DFT results

formula & space group & system & theory & remark & formation energy with Fermi level in mid gap [eV] \\
\hline
monoclinic neodymium metaborate & C2/c, monoclinic & $\mathrm{F_{O}}$ defect, at (0.2, 0.41, 0.5), Wyckoff 8f, defect E$_{form}$ minimized over allowed chemical potentials & r²SCAN with HSE06 band edges & - & 0.57 \\
rhombohedral KLaTe$_2$ & R$\bar{3}$m, rhombohedral & $\mathrm{La_{K}}$ defect, growth conditions most conducive to defect formation & r²SCAN+rVV10 with HSE06 band edges & further charges may be stable & -0.91 \\